Computed values

At the r²SCAN+U+rVV10 level, trigonal Cs₂CaMnI₆ (P3̄m1, no. 164) shows a Mn–I nearest-neighbor distance of 2.93 angstrom, a Ca–I nearest-neighbor distance of 3.07 angstrom and a Cs–I nearest-neighbor distance of 4.13 angstrom.
At the GGA-PBEsol level, a (010)-oriented surface of monoclinic LaY₅Sb₆ (C2/m, no. 12) (19.6 Å slab) shows a work function of 4.04 eV.
At the r²SCAN level, orthorhombic NaLiGd₂F₈ (Cmcm, no. 63) shows an E_f of -3.95 eV per atom.
According to optB88-vdW, a (010)-oriented surface of monoclinic ScWN₃ (P2₁/m, no. 11) (3.5 Å slab) has an E_vac − E_CBM of 3.11 eV.
At the GGA-PBEsol level, rhombohedral FeCN₂ (R3̄m, no. 166) shows a N(E) within ~0.4 eV of EF of 0.430 states/eV per atom, a highest Gamma-point phonon wavenumber of the calculated cell of 2014 cm⁻¹ and a maximum local spin moment of 3.155 Bohr magnetons.
At the HSE level, HgSnF6 (R-3) shows an n-type DOS effective mass md* at the HSE06 level of 0.52 m_e, an electron complexity factor (HSE06) of 1, an effective mass m* of electrons along the axis of smallest mass from the HSE06 hybrid functional of 0.48 m_e, a me* (HSE06, heaviest direction) of 0.56 m_e, an assured Fermi surface complexity factor for electrons from HSE06 of 1 and an assured HSE06 electron DOS effective mass of 0.52 m_e.
According to r²SCAN+rVV10, monoclinic Ag₂NbF₈ (C2/m, no. 12) has an atomic volume of 14.3 Å³ per atom.
At the r²SCAN+U level, monoclinic CuMn₂O₃ (C2/m, no. 12) shows a shear modulus of elasticity of 40 GPa and an E of 110 GPa.